Simulation summary

Q: What does DFT-LDA give for MgPd2Ga (P6_3/mmc)?
A: The unit cell volume (8 atoms) is 126.8 Å³.

Q: What does DFT (PBEsol) give for Hf3Ag2AuZn6 (Immm)?
A: The cell volume is 383.5 Å³ and the number of formula units Z is 2.